InGa3P3Sb [R3m]; LDA; average volume per atom: 23 Å³/atom
intermetallic Ti2Mo3 [C2/m], (100) face, 6.3 Å film; r²SCAN+rVV10; electronic DOS in a window of about ±0.2 eV centered on the Fermi energy: 1.204 states/eV per atom